| Crystal | Symmetry | Method | Result |
|---|---|---|---|
| rhombohedral Au7Rb4Sn2 | R-3m, no. 166 | DFT (r2SCAN) | unit cell volume (hexagonal axes, Z = 3) 1187 Å³; volume per atom 30.43 Å³ |
| In2GaAlAs4 | P3m1 | DFT-PBE | unit cell volume 212.2 Å³; number of atoms in the cell 8 |
| tetragonal ordered Cd0.8Hg0.2S | I-4m2, no. 119 | Stillinger-Weber (force field) | unit cell volume 497.9 Å³; number of atoms in the cell 20 |
| monoclinic CMnO7S | P21/m, no. 11 | r2SCAN+U+rVV10 | unit cell volume 236.0 Å³; number of formula units Z 2 |
| monoclinic CdMg2O6Zn3 | Cm, no. 8 | DFT-PBEsol | unit cell volume 300.6 Å³; number of atoms in the cell 24 |
| orthorhombic perovskite CaCrO3 | - | DFT (r2SCAN) | unit cell volume 209.0 Å³; number of atoms in the cell 20; volume per atom 10.45 Å³ |
| rhombohedral CLi4SrTe | R3m, no. 160 | AM05 | unit cell volume (hexagonal axes) 375.9 Å³; number of atoms in the cell 21 |
| orthorhombic Ag2Te3 | Immm, no. 71 | DFT (r2SCAN) | unit cell volume 288.3 Å³; number of atoms in the cell 10 |
| Na5PS | P4/mmm | hybrid DFT (HSE06) | unit cell volume 153.4 Å³; number of atoms in the cell 7 |
| orthorhombic LiLuRhSb | Imm2, no. 44 | DFT (r2SCAN) | unit cell volume (Z = 2) 139.3 Å³ |
| tetragonal Cd8Mg | I4/mmm, no. 139 | DFT (r2SCAN) | unit cell volume (18 atoms) 386.7 Å³; volume per atom 21.48 Å³ |
| cubic Ca2O6SnTi | Fm-3m, no. 225 | DFT-PBEsol | unit cell volume 486.2 Å³; number of atoms in the cell 40 |
| MgCN2 | I-42d | hybrid DFT (HSE06) | unit cell volume (Z = 8) 449.7 Å³ |
| rhombohedral GePt2SiTi2 | R3m, no. 160 | DFT (LDA) | unit cell volume (hexagonal axes) 297.9 Å³; number of formula units Z 3; volume per atom 16.55 Å³ |
| zinc-blende CdTe | F-43m | PBE+D4 | unit cell volume (Z = 4) 276.8 Å³ |
| HfZr2Pd4Ge2Si2 | Immm | DFT (r2SCAN) | unit cell volume 362.0 Å³; number of formula units Z 2; volume per atom 16.45 Å³ |